r2SCAN predicts that CaMg7Zn5 in Imm2 has a per-atom electron population of the occupied Zn(3d) states of 10 and a centre of gravity of the occupied Zn 3d states with respect to the Fermi energy of -7.57 eV.
r2SCAN gives Ti4AlGeC2 in P-6m2 (remark: metallic, and in good metals electrons carry most of the heat) an electronic thermal conductivity κe at room temperature estimated using the Wiedemann-Franz law of 41 W m-1 K-1, a bulk-to-shear modulus ratio of 1.29, a P-wave velocity VP of 8.12 km s⁻¹, a shear-wave speed cs of 5.02 km s⁻¹, an average sound speed v_avg of 5.54 km s⁻¹, a Debye temperature (ΘD) of 691 K and an amorphous limit of the lattice thermal conductivity of 1.8 W m-1 K-1.
r2SCAN predicts that SrAu3Sn3 in Pmmn has a width of the hyperbolic region of 0.00 eV and a mean ε2 over 800–2500 nm (interband only, no Drude term) of 50.
r2SCAN+rVV10 shifted to the HSE06 gap predicts that Sb2Se3 in P21/m has a calculated optical absorption onset relative to Eg of 0.35 eV, a direct absorption onset at α = 10 μm⁻¹ of 1.38 eV, an α_dir(589 nm) of 47 per μm and an ideal solar cell efficiency η (thickness L = 0.5 μm, direct absorption) of 11.6 %.
the RPA on formation and cohesion (on r2SCAN's orbitals) predicts that Zr2(CN2)N2 in P63/mmc has a cohesive energy E_coh from ACFDT-RPA of 6.54 eV per atom.
r2SCAN shifted to the HSE06 gap predicts that elpasolite K2LiScF6 has a direct absorption onset at α = 10 μm⁻¹ of 9.73 eV, an α_dir(589 nm) of 0.00 per μm and an ideal solar cell efficiency η (thickness L = 0.5 μm, direct absorption) of 0.0 %.
r2SCAN gives K3LiPb3O8 in R-3m an effective mass of holes in the a–b plane of 8.3 m_0 and a m*h,∥c of 38 m_0.
r2SCAN+rVV10 predicts that the (010) face of SrYAgTe3 in Cmcm (terminated by Sr over 2 Te) has an outward displacement of the outermost Sr atoms relative to the slab centre of -0.73 Å.